Crystal; Symmetry; System; Theory; Remark; Result; experiment
monoclinic SnWF6; C2/c; -; r2SCAN+U; -; magnetic moment on the tungsten atom 0.91 μ_B; -
monoclinic Pb4(BO3)2(SO4); P2_1/c; at the r2SCAN geometry; G₀W₀@HSE06; -; calculated minimum vertical gap between the valence and conduction bands 5.50 eV; band gap = 4.03 eV (monoclinic)
tetragonal NdBi2O4Cl; P4/mmm; -; r2SCAN; -; "avg. Bader vol. (Nd) 15.7 Å³; avg. Bader vol. (Bi) 20.3 Å³; avg. Bader vol. (O) 13.6 Å³; avg. Bader vol. (Cl) 29.2 Å³"; -
orthorhombic KInS2; Pna2_1; biaxial ε∥ = -1%, (100) plane; r2SCAN; -; "unit cell dimension a 6.598 Å; b lattice parameter 10.59 Å; c-axis length 6.473 Å; calculated density 3.203 g/cm^3; average nearest-neighbor distance ⟨dNN⟩ 2.605 Å; minimum distance from S to its nearest neighbors 2.452 Å"; -
Ag5Ga4; I4/mmm; -; r2SCAN; -; "4d-projected electron count per Ag site in the occupied bands 9.8; Ag 4d-band center vs. EF (occupied states) -5.18 eV; 4s-projected electron count per Ga site in the occupied bands 1.3; Ga 4s-band center vs. EF (occupied states) -5.74 eV; 4p-projected electron count per Ga site in the occupied bands 2.1; Ga 4p-band center vs. EF (occupied states) -4.09 eV"; -
Er2CoSi2; C2/m; -; r2SCAN; -; elastic constant C46 2.1 GPa; -
tetragonal Hf2NiRuSb2; I-42d; -; r2SCAN; -; "EFG tensor eigenvalue Vzz for Hf 9.15 ×10²¹ V/m²; electric field gradient asymmetry η at the hafnium nucleus 0.85; magnitude of e²qQ/h at the Hf site 745 MHz; highest pure quadrupole resonance frequency of hafnium 147 MHz; EFG tensor eigenvalue Vzz for Ni -0.167 ×10²¹ V/m²; electric field gradient asymmetry η at the nickel nucleus 0.00"; -
orthorhombic Na2Se3; Pnma; O substituting for Se, Wyckoff site 4c, atomic coordinates 0.25, 0.25, 0.84; r2SCAN with HSE06 band edges; further charges may be stable; "(+1/0) CTL above the VBM 0.26 eV; (+1/0) CTL below the CBM 1.14 eV"; -
triclinic C22H12N2O2S; P-1; -; r2SCAN+rVV10; -; "E above hull 243 meV/atom; cohesive energy of the solid 5.57 eV atom⁻¹; calculated density 1.61 g/cm^3"; -
strontium chloride (111)/hafnium disulfide (0001) stack, fit 2; -; -; r2SCAN+rVV10 with HSE06 band edges; -; "valence band offset (film relative to the substrate) -1.27 eV; conduction band offset (film relative to the substrate) 3.53 eV"; -
monoclinic SrCaMgSi2O7; P2_1; at T = 300 K; r2SCAN; -; "phonon thermal conductivity 1.4 W/(m K); κL (isotopically pure) 1.4 W/(m K); phonon thermal conductivity κph in grains of size 100 nm 1.3 W/(m K); lattice thermal diffusivity 0.64 mm²/s; volumetric specific heat at constant volume 2.17 MJ/(m³ K); heat-capacity-weighted anharmonic linewidth (% of frequency) 6.6"; -
cubic Fe2VAl; Fm-3m; -; HSE06; -; "clamped-ion dielectric permittivity ε(∞) 24.9; refractive index 4.99; birefringence 0.000; reflectivity below the band gap 0.444; αe 9.60 Å³ per formula unit"; -
orthorhombic Ag2GeS3; Cmc2_1; -; r2SCAN; -; "largest linear electro-optic coefficient 4.89 pm/V; max. electro-optic FOM (n³r) 97.5 pm/V; highest n³r normalized by the relative permittivity in the field direction 9.81 pm/V"; -
tetragonal KLa2PtO5; P4/mbm; -; r2SCAN; -; E(VB) − E(VB−1) in the spin channel of the valence-band maximum 0.00 eV; -
rhombohedral Y3Co8Ni; R-3m; -; r2SCAN; -; "Y 4d partial density of states at the Fermi level per eV per Y atom 0.44; Co 3d partial density of states at the Fermi level per eV per Co atom 0.83; Ni 3d partial density of states at the Fermi level per eV per Ni atom 0.61"; -
platinum(II) sulfide (110)/silver indium telluride (110) stack; -; -; r2SCAN+rVV10 with HSE06 band edges; -; "valence band offset (film relative to the substrate) -0.53 eV; conduction band offset (film relative to the substrate) 0.24 eV"; -
triclinic C6Al2Cl10N2Se4; P-1; -; rVV10; -; frequency of the lowest Γ-point optical mode (negative values denote imaginary frequencies) 33.26 cm⁻¹; -
Mo2S3 on ZnO(0001); -; -; r2SCAN; -; interface energy per unit area 1.13 J/m^2; -
trigonal Na3In3SeS5; P31m; external pressure of 1.5 GPa; PET-OMAD-S (machine-learned potential); -; frequency of the lowest Γ-point optical mode (negative values denote imaginary frequencies) 82.10 cm⁻¹; -
triclinic LiBaNpF8; P1; -; r2SCAN+U; -; "magnitude of e²qQ/h at the Ba site 41.4 MHz; highest pure quadrupole resonance frequency of barium 20.8 MHz"; -
monoclinic KMgAsTe3; P2_1/m; -; r2SCAN+rVV10; -; "5s-projected electron count per Te site in the occupied bands 1.9; band center ε_5s − E_VBM of occupied Te states -10.25 eV; 5p-projected electron count per Te site in the occupied bands 4.7; band center ε_5p − E_VBM of occupied Te states -1.73 eV"; -
orthorhombic LaIBr2; Cmc2_1; under uniaxial strain of +1% in the [100] direction; rVV10; -; volume 34.8 Å3/atom; -
calcium pyroniobate (110) on top of cubic zinc sulfide (110); -; -; r2SCAN+rVV10; -; "ideal work of separation 0.70 J/m^2; shortest film–substrate distance 2.02 Å; interface dipole potential step ΔV -0.82 eV"; -
monoclinic YScZr2As4; P2/m; -; r2SCAN; -; density of states at the Fermi level 0.44 per eV per atom; -